## CSi3 (P-4m2)
RPBE results
unit cell volume (Z = 1): 60.80 Å³